Computed values

When Sr5V3O12Br (P63/m) is calculated with DFT-r2SCAN (remark: without LO-TO splitting), the highest phonon wavenumber at q = 0 (without LO–TO splitting) is 911 1/cm.
We ran r2SCAN+rVV10 on Sr2SnTe4 (Ama2) and found that its calculated band gap is 1.1 eV.